We ran hybrid DFT (HSE06) on RbPbMn2Br8 (No. 147) and found that its computed least direct gap is 0.29 eV.
We ran hybrid DFT (HSE06) on the (110) facet of AgIn4 (No. 139) (t_film = 9.3 Å) (remark: doubtful: it includes the strain energy of another functional's geometry) and found that its surface energy is 0.4 J/m².
We ran DFT (r2SCAN) on Sc5MgPt4 (No. 123) and found that its reflectance (450 nm) is 33 %, its reflectance (550 nm) is 49 %, its reflectance (633 nm) is 58 % and its reflectance (650 nm) is 59 %.
When a-Ge–Te–Se (6 at.% Ge, 59 at.% Te and 35 at.% Se) is calculated with r2SCAN+rVV10 (remark: a learned potential made the glass), the harmonic heat capacity (500 K) is 0.230 J/(g K) and the harmonic heat capacity (600 K) is 0.231 J/(g K).